{"formula": "zinc aluminum telluride", "sg": "#121", "xc": "DD-r2SCANH with spin-orbit coupling", "computed energy gap [eV]": 1.91}